Computed values

compound & space group & method & result \\
\hline
hexagonal cesium antimonide (Cs3Sb) & P6_3/mmc, hexagonal & r2SCAN+rVV10 & minimum Cs–Sb interatomic distance 3.78 Å; nearest-neighbour Cs–Cs distance 3.84 Å \\
CaLa2InC & P4/mmm & DFT-r2SCAN & minimum Ca–C interatomic distance 2.56 Å; minimum La–C interatomic distance 2.60 Å; minimum La–In interatomic distance 3.65 Å \\
rhombohedral cesium cerium actinium selenide (Cs4CeAc3Se8) & R-3m, rhombohedral & r2SCAN+rVV10 & minimum Ce–Se interatomic distance 3.03 Å; minimum Ac–Se interatomic distance 3.11 Å; minimum Cs–Se interatomic distance 3.63 Å \\
monoclinic Ag3NbBr2Cl6 & C2/m, monoclinic & r2SCAN+rVV10 & minimum Nb–Cl interatomic distance 2.36 Å; minimum Ag–Br interatomic distance 2.60 Å; minimum Ag–Cl interatomic distance 2.77 Å \\
tetragonal Pt5Cu4Zn intermetallic & P4/mmm, tetragonal & DFT-r2SCAN & minimum Pt–Cu interatomic distance 2.63 Å; minimum Pt–Zn interatomic distance 2.65 Å \\
Ag2ZnSnTe4 & I-4 & r2SCAN+rVV10 & minimum Zn–Te interatomic distance 2.63 Å; minimum Ag–Te interatomic distance 2.76 Å; minimum Sn–Te interatomic distance 2.78 Å \\
cubic PtInSn intermetallic & F-43m, cubic & DFT-r2SCAN & minimum Pt–In interatomic distance 2.78 Å; minimum Pt–Sn interatomic distance 2.78 Å \\
monoclinic strontium cerium plutonium nitride (SrCePuN3) & P2_1/m, monoclinic & DFT-r2SCAN & minimum Pu–N interatomic distance 2.28 Å; minimum Ce–N interatomic distance 2.30 Å; minimum Sr–N interatomic distance 2.79 Å \\
monoclinic thallium lead neptunium selenide (Tl3Pb2NpSe6) & C2/m, monoclinic & r2SCAN+rVV10 & minimum Np–Se interatomic distance 2.76 Å; minimum Pb–Se interatomic distance 3.05 Å; minimum Tl–Se interatomic distance 3.19 Å \\
FeTeS & Pmn21 & DFT-r2SCAN & minimum Fe–S interatomic distance 2.26 Å; minimum Fe–Te interatomic distance 2.48 Å \\
monoclinic Sr2SnO2S2 & C2/m, monoclinic & DFT-r2SCAN & minimum Sn–O interatomic distance 1.98 Å; minimum Sr–O interatomic distance 2.41 Å; minimum Sn–S interatomic distance 2.66 Å \\
RbPd2O3 & R-3m & DFT-r2SCAN & minimum Pd–O interatomic distance 2.03 Å; minimum Rb–O interatomic distance 2.79 Å \\